First-principles data

r²SCAN gives ScGaN2 (space group R-3m) a unit cell volume (hexagonal axes) of 250.8 Å³ and a number of formula units Z of 6.

SevenNet-0 (machine-learned potential) predicts that Ge4SSe2Te (space group Cmmm) has a conventional cell volume of 374.1 Å³ and a number of formula units Z of 2.

r²SCAN predicts that ZnHg2SSe2 (space group P3m1) has a unit cell volume of 127.3 Å³, a number of formula units Z of 1 and a volume per atom of 21.22 Å³.

MACE-MPA-0 (machine-learned potential) predicts that L12 Fe3Ni has a conventional cell volume of 46.33 Å³ and a number of formula units Z of 1.

PBEsol gives La3Ni3Zn (space group Cmcm) a cell volume V (28 atoms) of 565.0 Å³.

r²SCAN gives LaMnC (space group P-1) a volume of the unit cell (12 atoms) of 216.6 Å³.

PET-OMat-S (machine-learned potential) gives TlBiO3 (space group Pm-3m) a volume of the conventional unit cell of 80.77 Å³, a number of atoms in the cell of 5 and a volume per atom of 16.15 Å³.

PBEsol gives GaBSb2 (space group R3m) a cell volume (hexagonal axes, Z = 6) of 550.7 Å³ and a volume per atom of 22.95 Å³.

PBEsol gives HfV4Mo (space group Cmmm) a unit cell volume (Z = 2) of 176.2 Å³ and a volume per atom of 14.69 Å³.

MACE-MPA-0 (machine-learned potential) gives PbTiO3 (space group I4/mcm) a unit-cell volume (20 atoms) of 251.1 Å³.

rVV10 predicts that ZnSiP2 (space group P3m1) has a unit cell volume (Z = 1) of 79.19 Å³.

PBEsol+D3 predicts that Li2MgSnSe2Te2 (space group C2) has a unit-cell volume (16 atoms) of 442.0 Å³.

HSE12s gives NiPdZn2As2 (space group P-4m2) a volume of the conventional unit cell of 96.48 Å³ and a number of atoms in the cell of 6.

HSEsol gives Ba2S3 (space group I41md) a unit-cell volume (20 atoms) of 556.2 Å³ and a volume per atom of 27.81 Å³.

PET-MAD-S 1.6 (machine-learned potential) gives W2MoAl (space group Ama2) a cell volume of 246.1 Å³ and a number of atoms in the cell of 16.

r2SCAN+rVV10 gives Rb4RaAs2 (space group P21/m) a unit cell volume of 563.8 Å³ and a number of formula units Z of 2.

PET-OMat-S (machine-learned potential) gives MgHf4InC2 (space group P-6m2) a cell volume V (Z = 1) of 144.1 Å³ and a volume per atom of 18.01 Å³.

TM predicts that Ra4As3PH4 (space group R3m) has a volume of the conventional unit cell (hexagonal axes, Z = 3) of 988.1 Å³ and a volume per atom of 27.45 Å³.

r²SCAN predicts that D019 Ti3In has a unit cell volume (Z = 2) of 143.9 Å³.

r2SCAN+rVV10 predicts that ordered HfS0.5Se1.5 (space group P-1) has a volume of the conventional unit cell of 302.6 Å³ and a number of atoms in the cell of 12.

OFR2 gives Ni5SnP (space group P4/mmm) a volume of the unit cell of 84.38 Å³, a number of formula units Z of 1 and a volume per atom of 12.05 Å³.

HSE06 predicts that Li2MgCl2Br2 (space group Cmmm) has a volume of the unit cell of 302.4 Å³ and a number of atoms in the cell of 14.

r2SCAN+U predicts that K2U3TaO12 (space group C2/m) has a volume of the unit cell (36 atoms) of 670.3 Å³.

r2SCAN+U gives SrMn(PO4)2 (space group C2/m) a volume of the conventional unit cell of 293.8 Å³ and a number of formula units Z of 2.